Computed values

DFT (r2SCAN) predicts that a (100) slab of sodium aurate (NaAuO2) (Cmcm) (3.6 Å film) has a surface energy of 0.24 J/m2.

DFT (r2SCAN) predicts that the (110) surface of TcN (Pm-3m) has a surface energy of 1.61 J/m2.

DFT (PBEsol) predicts that a (112)-oriented NaSrFeF6 surface (P2_12_12_1) has a surface energy of 0.44 J/m2.

DFT (PBEsol) gives the (110) surface of Mg3Ir2Ag (P4/mmm) (9.0 Å film) a surface energy of 1.56 J/m2.

DFT (r2SCAN) gives the (1-11) surface of CuMn2V3(PO4)6 (P1) a surface energy of 0.70 J/m2.

r²SCAN+U predicts that a (13-1)-oriented MoP2O7 surface (C2) has a surface energy of 0.79 J/m2.

DFT (r2SCAN) gives the (110) surface of Li5NbO5 (C2/m) (ending in half a plane of O over 2 Li) a surface energy of 0.78 J/m2.

DFT (r2SCAN) predicts that a (01-12)-oriented Sr3Rh2O9 surface (R-3c) has a surface energy of 0.51 J/m2.

DFT (PBEsol) predicts that a (21-31)-oriented SrCo2In9 surface (P6/mmm) (no spin) has a surface energy of 0.82 J/m2.

r²SCAN+U gives a (110)-oriented Y2MgMnO6 surface (C2/m) (half a layer of Mg termination above O) a surface energy of 1.61 J/m2.

MEAM (force field) predicts that the (010) surface of PtNi3 (C2/m) (6.5 Å film) has a surface energy of 1.93 J/m2.

DFT (r2SCAN) predicts that a (110)-oriented InP3N6 surface (I-42d) has a surface energy of 1.77 J/m2.

DFT (r2SCAN) gives the (110) surface of Sr3Tl5 (Cmcm) (ending in Tl over Sr) a surface energy of 0.58 J/m2.

DFT (r2SCAN) gives a (112)-oriented Zr6O2N surface (Pnnm) a surface energy of 1.84 J/m2.

DFT (r2SCAN) predicts that the (110) surface of AlVO4 (Cmcm) (9.1 Å film) has a surface energy of 1.53 J/m2.

DFT (r2SCAN) gives a (110)-oriented Ga2GeS surface (I-42d) (Ga2GeS termination above Ga2GeS) a surface energy of 0.66 J/m2.